Simulation summary

1. VRhPtZn (space group P4mm): r²SCAN average QTAIM charge of V 1.24 e, average QTAIM charge of Rh -0.81 e, average QTAIM charge of Pt -0.90 e, average QTAIM charge of Zn 0.47 e
2. Ca8Au2N3 (space group C2/m): r²SCAN average QTAIM charge of Ca 1.34 e, average QTAIM charge of Au -2.26 e, average QTAIM charge of N -2.08 e